Calculated properties

At the r²SCAN level, Ba6RhPdIn (space group P312) shows a bare plasma frequency ωpl of 1.41 eV, an rms electron group velocity at EF of 2.81 ×10⁵ m/s, a product of resistivity and mean free path of 72.9 ×10⁻¹⁶ Ω m², a plasma frequency along the direction where it is lowest of 1.36 eV, a ħω_p (max) of 1.50 eV and a figure of merit ρλ along the optimal transport axis of 66.0 ×10⁻¹⁶ Ω m².

According to PET-OMat-S (machine-learned potential), SrMgSe2 (space group R-3m) has a minimum optical phonon frequency ω_min at the Γ point (imaginary modes negative) of 108.7 cm-1.

At the r2SCAN+rVV10 level, Bi2MgS4 (space group R-3m) shows a B0 of 40 GPa.

According to r²SCAN, the (001) surface of NiCuAl (space group P4mm) (no spin) has a surface energy of 1.73 J m-2.

At the r2SCAN+rVV10 level, P63mc MoN(10-10) on P42/nmc ZrO2(001) shows a shortest film–substrate distance of 1.99 angstrom.

According to r²SCAN, Ni3PdSi4 (space group P2_1/m) has a stiffness matrix element C11 of 282 GPa, a stiffness matrix element C12 of 161 GPa, a stiffness matrix element C13 of 104 GPa, a stiffness matrix element C22 of 219 GPa, a stiffness matrix element C23 of 154 GPa and a stiffness matrix element C33 of 249 GPa.

According to r²SCAN, Ta3Mn4Al (space group P4/mmm) has a L* (CIELAB colour) of 79, a color coordinate a* of 1, a b* (CIELAB color) of 2 and a chroma in the CIE L*a*b* colour space of 2.

According to r2SCAN+rVV10, KYHgCl6 (space group P-31c) has a Vzz(K) of -0.078 ×10²¹ V/m², an asymmetry parameter η of the K EFG tensor of 0.00, a K quadrupolar coupling magnitude of 0.114 MHz, a highest NQR transition frequency for K of 0.057 MHz and an asymmetry parameter η of the Y EFG tensor of 0.00.

At the r²SCAN level, lambda-MoFe2 shows a mean atomic volume of 13.0 Å3/atom.

According to r²SCAN, CsRbPaO4 (space group I4mm) has a Vzz(Cs) of -0.24 ×10²¹ V/m², an asymmetry parameter η of the Cs EFG tensor of 0.00, a Cs quadrupolar coupling magnitude of 0.020 MHz, a highest NQR transition frequency for Cs of 0.004 MHz, a Vzz(Rb) of 0.37 ×10²¹ V/m² and an asymmetry parameter η of the Rb EFG tensor of 0.00.

At the r²SCAN level, CeFeCo (space group Imma) shows a density of 8.85 g/cm3, a signed distance to the hull of all other phases (positive above) of 127 meV/atom, an energy of cohesion of 4.48 eV per atom and a total density of states (TDOS) at EF of 1.03 per eV per atom.

According to r²SCAN, Mg2ZrIr2 (space group Cmmm) has a total DOS at the Fermi energy calculated with SOC of 0.31 per eV per atom and an atomisation energy per atom including spin-orbit effects of 4.92 eV per atom.